{"compound": "Pr2MgNiO6", "space_group": "P2_1/c", "method": "DFT (r2SCAN)", "remark": "4f moments left out", "net magnetization [μ_B/atom]": 0.00}
{"compound": "CoPtSi", "space_group": "P63/mmc", "method": "revTPSS", "DOS near EF (about ±0.2 eV) [states/eV per atom]": 0.563}
{"compound": "SiO2", "space_group": "Cc", "system": "B on Si's site, site 4a at 0 0.13 0", "method": "hybrid DFT (HSE06)", "remark": "further charges may be stable", "(0/−1) charge transition level above the VBM [eV]": 1.88, "(0/−1) charge transition level below the CBM [eV]": 5.62}
{"compound": "open-framework silicon (Si24)", "space_group": "Cmcm", "system": "+3.38% [010]/[001] shear strain", "method": "DFT (r2SCAN)", "lowest Γ-point phonon frequency excluding acoustic modes (imaginary reported as negative) [cm^-1]": 59.00}
{"compound": "CaMnIn4O8", "space_group": "R3m", "method": "hybrid DFT (HSE06)", "max. abs. magnetic moment per Mn atom (within atomic spheres) [μ_B]": 4.24}
{"compound": "PtAuTeO6", "space_group": "C2/c", "method": "DFT (r2SCAN)", "elastic tensor component C11 [GPa]": 268, "elastic tensor component C12 [GPa]": 139, "elastic tensor component C13 [GPa]": 80.0, "elastic tensor component C22 [GPa]": 234, "elastic tensor component C23 [GPa]": 68.8, "elastic tensor component C33 [GPa]": 119}
{"compound": "SmAu3Al7", "space_group": "R-3c", "method": "DFT (r2SCAN)", "Sm 5d projected DOS at the Fermi level (states/eV per Sm atom)": 0.29, "Au 5d projected DOS at the Fermi level (states/eV per Au atom)": 0.036, "Al 3p projected DOS at the Fermi level (states/eV per Al atom)": 0.15}
{"compound": "Pt3ZnSi5", "space_group": "C2/c", "method": "DFT (r2SCAN)", "interband imaginary permittivity ε″ at 0.5 eV": 76, "interband imaginary permittivity ε″ at 0.75 eV": 36, "interband imaginary permittivity ε″ at 1 eV": 21, "interband imaginary permittivity ε″ at 1.25 eV": 15, "interband imaginary permittivity ε″ at 1.5 eV": 12, "interband imaginary permittivity ε″ at 2 eV": 9.5}
{"compound": "Ba2IrPtGe", "space_group": "P4/nmm", "method": "DFT (r2SCAN)", "average volume per atom [Å3/atom]": 28.7}
{"compound": "Cu2ZnSiTe2S2", "space_group": "C2", "method": "MPB, on r2SCAN with the gap of HSE06", "minimum pitch between two waveguides at 1310 nm [nm]": 1097}
{"compound": "Mn3PtPdNi7", "space_group": "Pmmm", "system": "under an applied pressure of 6 GPa", "method": "DFT-LDA", "DOS near EF (about ±0.4 eV) [states/eV per atom]": 1.195, "spin polarisation near the Fermi level [%]": 25.53, "largest on-site spin moment [μ_B]": 3.009}
{"compound": "NiPd2Zn", "space_group": "Fm-3m", "method": "LAK", "average volume per atom [Å3/atom]": 14.4}
{"compound": "Cd3AsI2Br", "space_group": "Pm", "method": "r2SCAN+rVV10", "vibrational free energy F_vib at T = 50 K [meV/atom]": 15, "vibrational free energy F_vib at T = 100 K [meV/atom]": 4, "vibrational free energy F_vib at T = 200 K [meV/atom]": -31, "vibrational free energy F_vib at T = 298 K [meV/atom]": -79, "vibrational free energy F_vib at T = 600 K [meV/atom]": -269, "vibrational free energy F_vib at T = 1000 K [meV/atom]": -580}
{"compound": "BaCoF5", "space_group": "C2/m", "method": "r2SCAN+U", "Néel temperature [K]": 28, "mean-field critical temperature [K]": 217, "Curie-Weiss temperature θCW [K]": -217, "magnon bandwidth W [meV]": 28, "maximum magnon velocity v_max [km/s]": 17}
{"compound": "SrCa2(TeO3)3", "space_group": "P2_1", "method": "DFT (r2SCAN)", "remark": "signs depend on the cell's orientation", "piezo constant e34 [C m⁻²]": -0.16, "piezo constant e36 [C m⁻²]": 0.07}
{"compound": "Li6AsS5I", "space_group": "Cc", "method": "DFT (r2SCAN)", "frequency ω of the strongest infrared-active mode [cm^-1]": 433, "intensity of the strongest IR band [km/mol]": 449, "IR intensity summed over all modes [km/mol]": 4260, "maximum polar-mode LO frequency ωLO [cm^-1]": 490}